First-principles data

formula & space group & theory & remark & result \\
\hline
orthorhombic SnSrOSe & No. 62 & r2SCAN+rVV10 & - & highest phonon frequency ω_max 598 cm^-1; frequency of the uppermost LO branch as q → 0 598 cm^-1 \\
orthorhombic InSr3P3 & No. 62 & r2SCAN+rVV10 & - & highest phonon frequency ω_max 317 cm^-1; frequency of the uppermost LO branch as q → 0 317 cm^-1; average phonon frequency ⟨ω⟩ 162 cm^-1; Debye temperature from the first moment of the phonon density of states 310 K; maximum phonon gap 15 cm^-1; vibrational zero-point energy 30.1 meV per atom \\
monoclinic PaLaBa2O6 & No. 14 & r2SCAN & - & highest phonon frequency ω_max 698 cm^-1; average phonon frequency ⟨ω⟩ 235 cm^-1; Debye temperature from the first moment of the phonon density of states 450 K; maximum phonon gap 137 cm^-1; vibrational zero-point energy 43.7 meV per atom; c_V(298 K) 0.295 J/(g K) \\
orthorhombic Bi2Co2NbSc & No. 31 & r2SCAN & - & highest phonon frequency ω_max 291 cm^-1; frequency of the uppermost LO branch as q → 0 291 cm^-1; average phonon frequency ⟨ω⟩ 174 cm^-1; Debye temperature from the first moment of the phonon density of states 333 K; maximum phonon gap 27 cm^-1; vibrational zero-point energy 32.3 meV per atom \\
tetragonal CoHf4P & No. 124 & r2SCAN & - & highest phonon frequency ω_max 305 cm^-1; average phonon frequency ⟨ω⟩ 146 cm^-1; Debye temperature from the first moment of the phonon density of states 280 K; maximum phonon gap 7 cm^-1; vibrational zero-point energy 27.2 meV per atom; c_V(298 K) 0.177 J/(g K) \\
CoFeCrO4 & Imma & r2SCAN+U & - & highest phonon frequency ω_max 701 cm^-1; average phonon frequency ⟨ω⟩ 376 cm^-1; Debye temperature from the first moment of the phonon density of states 722 K; maximum phonon gap 0 cm^-1; vibrational zero-point energy 70.0 meV per atom; c_V(298 K) 0.569 J/(g K) \\
ScMo2O7F & P2/c & r2SCAN & - & highest phonon frequency ω_max 1023 cm^-1; frequency of the uppermost LO branch as q → 0 1000 cm^-1; average phonon frequency ⟨ω⟩ 393 cm^-1; Debye temperature from the first moment of the phonon density of states 753 K; maximum phonon gap 14 cm^-1; vibrational zero-point energy 73.0 meV per atom \\
hexagonal BeLa3SbS7 & No. 173 & r2SCAN & - & highest phonon frequency ω_max 478 cm^-1; frequency of the uppermost LO branch as q → 0 475 cm^-1; average phonon frequency ⟨ω⟩ 194 cm^-1; Debye temperature from the first moment of the phonon density of states 371 K; maximum phonon gap 115 cm^-1; vibrational zero-point energy 36.0 meV per atom \\
orthorhombic SnInAuSe3 & No. 63 & r2SCAN+rVV10 & - & highest phonon frequency ω_max 231 cm^-1; frequency of the uppermost LO branch as q → 0 231 cm^-1; average phonon frequency ⟨ω⟩ 114 cm^-1; Debye temperature from the first moment of the phonon density of states 219 K; maximum phonon gap 8 cm^-1; vibrational zero-point energy 21.3 meV per atom \\
cubic RhPS & No. 198 & r2SCAN & - & highest phonon frequency ω_max 489 cm^-1; frequency of the uppermost LO branch as q → 0 473 cm^-1; average phonon frequency ⟨ω⟩ 306 cm^-1; Debye temperature from the first moment of the phonon density of states 586 K; maximum phonon gap 22 cm^-1; vibrational zero-point energy 56.8 meV per atom \\
rhombohedral TaCuF6 & No. 148 & r2SCAN & - & highest phonon frequency ω_max 644 cm^-1; average phonon frequency ⟨ω⟩ 254 cm^-1; Debye temperature from the first moment of the phonon density of states 488 K; maximum phonon gap 232 cm^-1; vibrational zero-point energy 47.3 meV per atom; c_V(298 K) 0.472 J/(g K) \\
AgZnPdF6 & C2/c & r2SCAN & - & highest phonon frequency ω_max 530 cm^-1; frequency of the uppermost LO branch as q → 0 523 cm^-1; average phonon frequency ⟨ω⟩ 234 cm^-1; Debye temperature from the first moment of the phonon density of states 449 K; maximum phonon gap 52 cm^-1; vibrational zero-point energy 43.5 meV per atom \\
trigonal AlInMgF6 & No. 149 & r2SCAN & - & highest phonon frequency ω_max 684 cm^-1; frequency of the uppermost LO branch as q → 0 683 cm^-1; average phonon frequency ⟨ω⟩ 304 cm^-1; Debye temperature from the first moment of the phonon density of states 582 K; maximum phonon gap 30 cm^-1; vibrational zero-point energy 56.5 meV per atom \\
tetragonal AlGaCu2Se4 & No. 121 & r2SCAN & - & highest phonon frequency ω_max 376 cm^-1; frequency of the uppermost LO branch as q → 0 376 cm^-1; average phonon frequency ⟨ω⟩ 171 cm^-1; Debye temperature from the first moment of the phonon density of states 328 K; maximum phonon gap 81 cm^-1; vibrational zero-point energy 31.8 meV per atom \\
ScRuP & P-62m & r2SCAN & - & highest phonon frequency ω_max 416 cm^-1; average phonon frequency ⟨ω⟩ 236 cm^-1; Debye temperature from the first moment of the phonon density of states 453 K; maximum phonon gap 0 cm^-1; vibrational zero-point energy 43.9 meV per atom; c_V(298 K) 0.375 J/(g K) \\
monoclinic CH2HgN5 & No. 14 & r2SCAN+rVV10 & - & highest phonon frequency ω_max 3513 cm^-1; frequency of the uppermost LO branch as q → 0 3513 cm^-1; average phonon frequency ⟨ω⟩ 885 cm^-1; Debye temperature from the first moment of the phonon density of states 1698 K; maximum phonon gap 1635 cm^-1; vibrational zero-point energy 164.6 meV per atom \\
6H-ZnRbF3 & - & r2SCAN & - & highest phonon frequency ω_max 510 cm^-1; average phonon frequency ⟨ω⟩ 208 cm^-1; Debye temperature from the first moment of the phonon density of states 398 K; maximum phonon gap 0 cm^-1; vibrational zero-point energy 38.6 meV per atom; c_V(298 K) 0.543 J/(g K) \\
hexagonal Zr5Ge3 & No. 193 & r2SCAN & - & highest phonon frequency ω_max 298 cm^-1; average phonon frequency ⟨ω⟩ 172 cm^-1; Debye temperature from the first moment of the phonon density of states 329 K; maximum phonon gap 0 cm^-1; vibrational zero-point energy 31.9 meV per atom; c_V(298 K) 0.278 J/(g K) \\
orthorhombic SnCu2SeS2 & No. 36 & r2SCAN & may be too low, without LO-TO splitting & highest phonon frequency ω_max 354 cm^-1 \\
rhombohedral MoNa3O3F3 & No. 146 & r2SCAN & - & highest phonon frequency ω_max 937 cm^-1; frequency of the uppermost LO branch as q → 0 937 cm^-1; average phonon frequency ⟨ω⟩ 308 cm^-1; Debye temperature from the first moment of the phonon density of states 590 K; maximum phonon gap 315 cm^-1; vibrational zero-point energy 57.2 meV per atom \\
tetragonal Mo3B2 & No. 127 & r2SCAN & - & highest phonon frequency ω_max 625 cm^-1; average phonon frequency ⟨ω⟩ 330 cm^-1; Debye temperature from the first moment of the phonon density of states 633 K; maximum phonon gap 187 cm^-1; vibrational zero-point energy 61.4 meV per atom; c_V(298 K) 0.320 J/(g K) \\
tetragonal W2Gd2O7 & No. 88 & r2SCAN+U & - & highest phonon frequency ω_max 752 cm^-1; average phonon frequency ⟨ω⟩ 326 cm^-1; Debye temperature from the first moment of the phonon density of states 626 K; maximum phonon gap 33 cm^-1; vibrational zero-point energy 60.6 meV per atom; c_V(298 K) 0.274 J/(g K) \\
tetragonal FeTa4P & No. 124 & r2SCAN & - & highest phonon frequency ω_max 363 cm^-1; average phonon frequency ⟨ω⟩ 173 cm^-1; Debye temperature from the first moment of the phonon density of states 331 K; maximum phonon gap 0 cm^-1; vibrational zero-point energy 32.1 meV per atom; c_V(298 K) 0.172 J/(g K) \\
hexagonal AlV3C2 & No. 194 & r2SCAN & - & highest phonon frequency ω_max 742 cm^-1; average phonon frequency ⟨ω⟩ 407 cm^-1; Debye temperature from the first moment of the phonon density of states 780 K; maximum phonon gap 210 cm^-1; vibrational zero-point energy 75.6 meV per atom; c_V(298 K) 0.531 J/(g K) \\
LN-type TiZnO3 & - & r2SCAN & - & highest phonon frequency ω_max 791 cm^-1; frequency of the uppermost LO branch as q → 0 791 cm^-1; average phonon frequency ⟨ω⟩ 354 cm^-1; Debye temperature from the first moment of the phonon density of states 680 K; maximum phonon gap 105 cm^-1; vibrational zero-point energy 65.9 meV per atom \\
RbSc5Te8 & C2/m & r2SCAN+rVV10 & - & highest phonon frequency ω_max 274 cm^-1; frequency of the uppermost LO branch as q → 0 274 cm^-1; average phonon frequency ⟨ω⟩ 127 cm^-1; Debye temperature from the first moment of the phonon density of states 244 K; maximum phonon gap 20 cm^-1; vibrational zero-point energy 23.7 meV per atom \\
Ag6HfF12 & R-3 & r2SCAN & may be too low, without LO-TO splitting & highest phonon frequency ω_max 591 cm^-1 \\
monoclinic ZnBaB2O5 & No. 5 & r2SCAN & - & highest phonon frequency ω_max 1475 cm^-1; frequency of the uppermost LO branch as q → 0 1472 cm^-1; average phonon frequency ⟨ω⟩ 506 cm^-1; Debye temperature from the first moment of the phonon density of states 970 K; maximum phonon gap 154 cm^-1; vibrational zero-point energy 94.0 meV per atom \\
rhombohedral TaSr3NaO6 & No. 167 & r2SCAN & - & highest phonon frequency ω_max 729 cm^-1; average phonon frequency ⟨ω⟩ 285 cm^-1; Debye temperature from the first moment of the phonon density of states 547 K; maximum phonon gap 78 cm^-1; vibrational zero-point energy 53.0 meV per atom; c_V(298 K) 0.406 J/(g K) \\
cubic WNiBa2O6 & No. 225 & r2SCAN+U & - & highest phonon frequency ω_max 814 cm^-1; average phonon frequency ⟨ω⟩ 313 cm^-1; Debye temperature from the first moment of the phonon density of states 600 K; maximum phonon gap 86 cm^-1; vibrational zero-point energy 58.1 meV per atom; c_V(298 K) 0.328 J/(g K) \\
tetragonal CdCu2SiS4 & No. 121 & r2SCAN & - & highest phonon frequency ω_max 534 cm^-1; frequency of the uppermost LO branch as q → 0 532 cm^-1; average phonon frequency ⟨ω⟩ 226 cm^-1; Debye temperature from the first moment of the phonon density of states 434 K; maximum phonon gap 92 cm^-1; vibrational zero-point energy 42.1 meV per atom \\
rhombohedral HoNaS2 & No. 166 & r2SCAN & - & highest phonon frequency ω_max 313 cm^-1; frequency of the uppermost LO branch as q → 0 313 cm^-1; average phonon frequency ⟨ω⟩ 180 cm^-1; Debye temperature from the first moment of the phonon density of states 346 K; maximum phonon gap 0 cm^-1; vibrational zero-point energy 33.5 meV per atom \\